Crystal & Symmetry & Theory & Result \\
\hline
FeNb$_{2}$VSe$_{10}$ & Pm, no. 6 & r2SCAN+rVV10 & average partial charge on iron by Bader partitioning 0.97 e; average partial charge on niobium by Bader partitioning 1.65 e; average partial charge on vanadium by Bader partitioning 1.39 e; average partial charge on selenium by Bader partitioning -0.57 e \\
C$_{14}$H$_{12}$ClNO$_{2}$S & P$\bar{1}$, no. 2 & r2SCAN+rVV10 & average partial charge on carbon by Bader partitioning 0.15 e; average partial charge on hydrogen by Bader partitioning 0.16 e; average partial charge on oxygen by Bader partitioning -1.24 e; average partial charge on nitrogen by Bader partitioning -1.35 e; average partial charge on sulfur by Bader partitioning 0.07 e; average partial charge on chlorine by Bader partitioning -0.28 e \\
CaCu$_{2}$ & Imma, no. 74 & DFT (r2SCAN) & average partial charge on calcium by Bader partitioning 1.34 e; average partial charge on copper by Bader partitioning -0.67 e \\
PdPtCu$_{2}$ & P4/mmm, no. 123 & DFT (r2SCAN) & average partial charge on palladium by Bader partitioning -0.16 e; average partial charge on platinum by Bader partitioning -0.52 e; average partial charge on copper by Bader partitioning 0.34 e \\
Sc2Pt4InSi & Amm2 & DFT (r2SCAN) & average partial charge on scandium by Bader partitioning 1.70 e; average partial charge on platinum by Bader partitioning -1.19 e; average partial charge on indium by Bader partitioning 0.48 e; average partial charge on silicon by Bader partitioning 0.88 e \\
Sr$_{3}$Zn$_{8}$Al$_{3}$ & Immm, no. 71 & DFT (r2SCAN) & average partial charge on strontium by Bader partitioning 1.31 e; average partial charge on zinc by Bader partitioning -0.58 e; average partial charge on aluminum by Bader partitioning 0.22 e \\
La3RuPd & P-1 & DFT (r2SCAN) & average partial charge on lanthanum by Bader partitioning 1.01 e; average partial charge on ruthenium by Bader partitioning -1.58 e; average partial charge on palladium by Bader partitioning -1.44 e \\
Yb$_{4}$Cu$_{2}$Sn$_{5}$ & Pmmn, no. 59 & DFT (r2SCAN) & average partial charge on ytterbium by Bader partitioning 1.36 e; average partial charge on copper by Bader partitioning -0.54 e; average partial charge on tin by Bader partitioning -0.87 e \\
Hf$_{3}$Ni$_{2}$Pt$_{2}$As$_{4}$ & Pm, no. 6 & DFT (r2SCAN) & average partial charge on hafnium by Bader partitioning 1.75 e; average partial charge on nickel by Bader partitioning -0.21 e; average partial charge on platinum by Bader partitioning -0.94 e; average partial charge on arsenic by Bader partitioning -0.74 e \\
GeTe$_{2}$ & I$\bar{4}$2d, no. 122 & r2SCAN+rVV10 & average partial charge on germanium by Bader partitioning 0.41 e; average partial charge on tellurium by Bader partitioning -0.21 e \\
YZrSe$_{3}$ & C2, no. 5 & r2SCAN+rVV10 & average partial charge on yttrium by Bader partitioning 1.87 e; average partial charge on zirconium by Bader partitioning 1.89 e; average partial charge on selenium by Bader partitioning -1.25 e \\
Dy(HCO$_{2}$)$_{3}$ & R3m, no. 160 & DFT (r2SCAN) & average partial charge on dysprosium by Bader partitioning 2.34 e; average partial charge on hydrogen by Bader partitioning 0.14 e; average partial charge on carbon by Bader partitioning 1.67 e; average partial charge on oxygen by Bader partitioning -1.29 e \\